Simulation summary

Mo2Co3Si4 in Imm2, #44 by PBEsol → unit cell volume 241.7 Å³, number of formula units Z 2
HfNbZr4Ti2Si8 in Pm by PBE → unit cell volume 267.1 Å³, number of formula units Z 1
HfTe4 in P4/mcc, #124 by r²SCAN+rVV10 → unit cell volume (10 atoms) 313.0 Å³
La4HfTi3O14 in R-3m, #166 by PBEsol → unit cell volume (hexagonal axes) 855.5 Å³, number of formula units Z 3, volume per atom 12.96 Å³
CsMn2SnAs3 in Pmm2, #25 by r²SCAN+rVV10 → unit cell volume 187.2 Å³, number of atoms in the cell 7
Fe3Ni2 in P4/mmm, #123 by MEAM (force field) → unit cell volume (Z = 2) 115.7 Å³, volume per atom 11.57 Å³
SrZnTe2 in Cc, #9 by r2SCAN → unit cell volume 5318 Å³, number of atoms in the cell 160
Cu2CdSnSeS3 in Cm, #8 by HSE06+D3 → unit cell volume 341.1 Å³, number of formula units Z 2
B4NP2As in Pmm2, #25 by PBEsol → unit cell volume 84.09 Å³, number of atoms in the cell 8
C4H6O in C2/c, #15 by HSE06+D3(BJ) → unit cell volume (132 atoms) 1165 Å³, volume per atom 8.823 Å³
ordered CdSe0.8Te0.2 in R3m, #160 by Stillinger-Weber (force field) → unit cell volume (hexagonal axes, 30 atoms) 865.8 Å³, volume per atom 28.86 Å³
NaMgAs in P4/nmm, #129 by PBEsol → unit cell volume (Z = 2) 136.5 Å³
Ra3Sr3S5O in Cm, #8 by PET-MAD-S 1.6+D3(BJ) (machine-learned potential) → unit cell volume (24 atoms) 702.8 Å³, volume per atom 29.28 Å³
TaMoN in P4/nmm, #129 by PET-MAD-S 1.6 (machine-learned potential) → unit cell volume (Z = 2) 74.29 Å³
Cs2WO2F4 in C2/m, #12 by MACE-MPA-0+D3(BJ) (machine-learned potential) → unit cell volume (Z = 2) 364.6 Å³
Lu2InGaN4 in Amm2, #38 by PBEsol → unit cell volume 238.1 Å³, number of formula units Z 2